DFT results

According to r2SCAN+rVV10, FrMgI₃ (P6₃/mmc, no. 194) has a hydrostatic pressure coefficient of the energy gap of -68.2 meV/GPa, a theoretical hydrostatic deformation potential of the gap (dE_g/dlnV) of 1.04 eV, a theoretical V(∂Eg^dir/∂V) of 0.73 eV and an incompressibility K of 15.3 GPa.
At the r2SCAN shifted to the HSE06 gap level, Ti₉SnO₂₀ (C2/m, no. 12) shows a long-wavelength refractive index of 2.38, a high-frequency dielectric constant ε∞ of 5.65, a refractive index at 589 nm of 2.48, a birefringence in the long-wavelength limit of 0.183, a double refraction for 589 nm light of 0.198 and a reciprocal dispersive power of 17.
According to DFT (r2SCAN), Sc₂S₂Te (Immm, no. 71) (biaxially strained by +4.5% in the (100) plane, cell otherwise fixed) has an energy difference ΔE with respect to the unstrained lattice of 38.64 meV/atom and an average in-plane stress (tensile positive) of 4.957 GPa.
According to r2SCAN+rVV10, Rb₂MnI₆ (Fm3̄m, no. 225) has a heat of formation of -1.30 eV/atom.
At the r2SCAN+rVV10 level, NdScSb (I4/mmm, no. 139) shows a largest local spin moment inside an atomic sphere, neglecting 4f moments of 0.52 μB.
At the hybrid DFT (HSE06) level, the (Te_P–Te_P) defect complex in cubic GaP shows a net magnetic moment of the defect with charge +2 of 0 μB.
At the DFT-PBEsol level, KRb₃Li₄Te₄ (I4mm, no. 107) shows an atomic volume of 30.8 Å³ per atom.
At the DFT (r2SCAN) level, UCoAl₄ (P6̄2m, no. 189) shows an absorptive part of the interband relative permittivity at 3 eV of 18 and an absorptive part of the interband relative permittivity at 5 eV of 9.4.
According to DFT (r2SCAN), Sr3RhTi2O9 (P-3m1) has a magnetic moment at the Rh site of 0.49 μB.
At the DFT (r2SCAN) level, the F_O defect in tetragonal YOCl (P4/nmm, no. 129) (1 of 8 replaced) shows a ΔE_sub of 2.21 eV.
According to r2SCAN+rVV10, Ag₂SnTe₂S (Cmc2₁, no. 36) has a per-atom electron population of the occupied Ag(4d) states of 9.9, a centroid of the occupied Ag 4d PDOS (E_VBM = 0) of -3.88 eV, a per-atom electron population of the occupied Sn(5s) states of 1.4, a centroid of the occupied Sn 5s PDOS (E_VBM = 0) of -8.42 eV, a per-atom electron population of the occupied Sn(5p) states of 2.1 and a per-atom electron population of the occupied Te(5s) states of 1.8.
According to r2SCAN and r2SCAN+rVV10, Ba(OH)₂·H₂O (Pmc2₁, no. 26) has a largest electro-optic tensor element rij of 0.69 pm/V, a maximum electro-optic figure of merit n³r of 3.03 pm/V and a largest n³r divided by the dielectric constant along the field of 0.40 pm/V.
At the DFT (r2SCAN) level, Ba₂Cu₄InGe₃ (P4̄m2, no. 115) shows a spectral reflectance R(λ) at 450 nm of 35 %, a spectral reflectance R(λ) at 550 nm of 47 %, a spectral reflectance R(λ) at 633 nm of 56 % and a spectral reflectance R(λ) at 650 nm of 56 %.
At the r2SCAN+rVV10 shifted to the HSE06 gap level, BaSr2I6 (C2/m) shows a long-wavelength refractive index of 1.87, a high-frequency dielectric constant ε∞ of 3.49, a refractive index at 589 nm of 1.92, a birefringence in the long-wavelength limit of 0.024, a double refraction for 589 nm light of 0.025 and a reciprocal dispersive power of 24.
According to r2SCAN with spin–orbit coupling, LiSrP (P6̄m2, no. 187) has a magnitude of the valence-band spin splitting of 0.00 meV, a spin splitting of the conduction band of 3 meV and a spin-splitting coefficient α for conduction electrons of 0.08 eV Å.
According to r2SCAN+rVV10, Ba2GeSb4S10 (P42/mbc) has an elastic modulus c11 of 45.6 GPa, an elastic modulus c12 of 13.7 GPa, an elastic modulus c13 of 15.8 GPa, an elastic modulus c33 of 55.8 GPa, an elastic modulus c44 of 19.6 GPa and an elastic modulus c66 of 20.3 GPa.